Within PBEsol+DMFT, NbAlCo (P6$_{3}$/mmc) is found to have a Sommerfeld constant of 3.861 mJ/(mol K²).

Within PBEsol+DMFT, AgPd$_{2}$Sn (P4/mmm) is found to have a Sommerfeld constant of 3.896 mJ/(mol K²).

Bi$_{6}$O$_{8}$S (R$\bar{3}$) was studied in r2SCAN, where its S$_{vib}$ at 50 K equals 81 J/(mol K), its S$_{vib}$ at 100 K equals 184 J/(mol K), its S$_{vib}$ at 200 K equals 348 J/(mol K), its S$_{vib}$ at 298 K equals 468 J/(mol K), its S$_{vib}$ at 600 K equals 706 J/(mol K) and its S$_{vib}$ at 1000 K equals 892 J/(mol K).

Within r2SCAN+rVV10, amorphous La–Al–Zr–O (20.9 at.% La, 16.2 at.% Al, 2.4 at.% Zr and 60.5 at.% O) (remark: a learned potential made the glass) is found to have a vibrational entropy at room temperature of 2.53 k_B per atom and a zero-point energy per atom of 67.1 meV per atom.

Within r2SCAN, Ni$_{5}$ZnP (P4/mmm) is found to have a distance to the convex hull of 5 meV per atom, a cohesive energy of 4.34 eV per atom, a density of states at the Fermi energy of 0.77 per eV per atom, a bare Sommerfeld coefficient of 12.60 mJ/(mol K²) and a theoretical density of 8.23 g cm⁻³.

YSc$_{2}$MgAu$_{4}$ (R$\bar{3}$m) was studied in r2SCAN, where its distance to the convex hull equals 31 meV per atom, its cohesive energy equals 4.26 eV per atom, its density of states at the Fermi energy equals 0.45 per eV per atom, its bare Sommerfeld coefficient equals 8.40 mJ/(mol K²), its theoretical density equals 10.29 g cm⁻³ and its formation energy per atom including spin-orbit coupling equals -0.844 eV per atom.

Within r2SCAN+rVV10, Na3Sr3GaP4 (P63mc) is found to have a S$_{vib}$ at 50 K of 37 J/(mol K), a S$_{vib}$ at 100 K of 126 J/(mol K), a S$_{vib}$ at 200 K of 274 J/(mol K), a S$_{vib}$ at 298 K of 373 J/(mol K), a S$_{vib}$ at 600 K of 559 J/(mol K) and a S$_{vib}$ at 1000 K of 697 J/(mol K).

Within r2SCAN+U, Bi2NiZrO6 (P21/c) is found to have a S$_{vib}$ at 50 K of 28 J/(mol K), a S$_{vib}$ at 100 K of 79 J/(mol K), a S$_{vib}$ at 200 K of 176 J/(mol K), a S$_{vib}$ at 298 K of 254 J/(mol K), a S$_{vib}$ at 600 K of 412 J/(mol K) and a S$_{vib}$ at 1000 K of 536 J/(mol K).